DFT results

GaAl6Sb4As3 in R3m, No. 160; PET-MAD-S 1.6 (machine-learned potential); bulk modulus: 57 GPa
DyS in Fm-3m, No. 225; r2SCAN meta-GGA; bulk modulus: 106 GPa
ScInSe2 in R3m; r2SCAN+rVV10; bulk modulus: 47 GPa
RbNdTe4 in P4/nbm, No. 125; r2SCAN+rVV10; bulk modulus: 30 GPa
CoAsS in P213, No. 198; r2SCAN meta-GGA; bulk modulus: 142 GPa
KInBr3 in R-3, No. 148; GGA-PBEsol; bulk modulus: 17 GPa
Nb4SnB2P in P-6m2, No. 187; r2SCAN meta-GGA; bulk modulus: 182 GPa
Ti3GeC2 in P63/mmc, No. 194; r2SCAN meta-GGA; bulk modulus: 188 GPa [expt.: bulk modulus = 179 GPa (anvil cell compression)]
LaScTe3 in Pnma, No. 62; r2SCAN+rVV10; bulk modulus: 50 GPa
Mg2Si2As3P in C2, No. 5; r2SCAN meta-GGA; bulk modulus: 69 GPa
CaLa2FeO6 in P-1, No. 2; r2SCAN+U; bulk modulus: 140 GPa
Rb2NbVS4 in P-6m2, No. 187; SevenNet-0 (machine-learned potential); bulk modulus: 60 GPa
FePd6Cu5 in Cmmm, No. 65; r2SCAN meta-GGA; bulk modulus: 175 GPa
BaMgNiF6 in P-31c, No. 163; r2SCAN+U; bulk modulus: 69 GPa
AlTi2V2S8 in Imm2, No. 44; r2SCAN meta-GGA; bulk modulus: 71 GPa
Zr7Bi2 in P-62m, No. 189; r2SCAN meta-GGA; bulk modulus: 95 GPa
TiTa3V8 in P3m1, No. 156; r2SCAN meta-GGA; bulk modulus: 196 GPa
La2NiPdZn in Cm, No. 8; MACE-MPA-0 (machine-learned potential); bulk modulus: 65 GPa
BiCuVO5 in P212121, No. 19; r2SCAN meta-GGA; bulk modulus: 46 GPa
Mg3NbPt4 in P4/mmm, No. 123; r2SCAN meta-GGA; bulk modulus: 155 GPa
Rb2AuLiSe2 in C2/m, No. 12; GGA-PBEsol; bulk modulus: 14 GPa
Ti2TaMo in Immm, No. 71; r2SCAN meta-GGA; bulk modulus: 166 GPa
KBi3 in Pm-3m, No. 221; r2SCAN+rVV10; bulk modulus: 42 GPa
pyrargyrite (Ag3SbS3); r2SCAN+rVV10; bulk modulus: 36 GPa
BaLa2ZnO5 in I4/mcm, No. 140; r2SCAN meta-GGA; bulk modulus: 118 GPa
Na6Cd2O2(O2)3 in R3m; r2SCAN+rVV10; bulk modulus: 67 GPa
AgAlGeSe4 in I-4, No. 82; r2SCAN meta-GGA; bulk modulus: 36 GPa
HfNb4Mn5 in P4/mmm; r2SCAN meta-GGA; bulk modulus: 218 GPa
Sc8Zr in Fmm2, No. 42; r2SCAN meta-GGA; bulk modulus: 58 GPa
NbV4Ru5 in P4/mmm, No. 123; r2SCAN meta-GGA; bulk modulus: 252 GPa
Sc2GeN in P63/mmc; r2SCAN meta-GGA; bulk modulus: 131 GPa
HfMoO4 in C2/m, No. 12; r2SCAN+U; bulk modulus: 230 GPa